DFT results

Sc6GeS5 [C2/m]
functional: r2SCAN meta-GGA
elastic shear modulus: 62 GPa
elastic modulus: 154 GPa

intermetallic CoNi5Zn4 [P4/mmm, tetragonal]
functional: r2SCAN meta-GGA
elastic shear modulus: 74.4 GPa
elastic modulus: 196 GPa
Poisson coefficient: 0.32
calculated density: 8.94 g/cm³
bulk modulus of elasticity: 178 GPa
AU: 2.0

Li2Ca2Ta3O10 [I4/mmm]
functional: r2SCAN meta-GGA
elastic shear modulus: 75.5 GPa
elastic modulus: 190 GPa
Poisson coefficient: 0.26
calculated density: 6.48 g/cm³
bulk modulus of elasticity: 114 GPa
AU: 0.87

Mo2Si (molybdenum silicide) [I4/mcm, tetragonal]
functional: r2SCAN meta-GGA
elastic shear modulus: 129 GPa
elastic modulus: 332 GPa
Poisson coefficient: 0.29
calculated density: 8.44 g/cm³
bulk modulus of elasticity: 259 GPa
AU: 0.12